{"formula": "hcp Eu", "sg": "P63/mmc", "xc": "DFT (r2SCAN)", "density of states at the Fermi level [per eV per atom]": 1.60}
{"formula": "BaCa₂Ge₄", "sg": "Immm", "xc": "DFT (r2SCAN)", "density of states at the Fermi level [per eV per atom]": 0.38}
{"formula": "FeMn₂Ru", "sg": "F-43m", "xc": "DFT (r2SCAN)", "density of states at the Fermi level [per eV per atom]": 0.86}
{"formula": "Ca₈InZn₂", "sg": "Imm2", "xc": "DFT (r2SCAN)", "density of states at the Fermi level [per eV per atom]": 0.63}
{"formula": "Ti3S4", "sg": "C2/m", "xc": "DFT (r2SCAN)", "density of states at the Fermi level [per eV per atom]": 0.54}
{"formula": "Hf6AlSn2", "sg": "P-62m", "xc": "DFT (r2SCAN)", "density of states at the Fermi level [per eV per atom]": 0.49}
{"formula": "RaMgGe", "sg": "P4/nmm", "xc": "DFT (r2SCAN)", "density of states at the Fermi level [per eV per atom]": 0.081}
{"formula": "Bi2SbAs3", "sg": "Pmmn", "xc": "r²SCAN+rVV10", "density of states at the Fermi level [per eV per atom]": 0.13}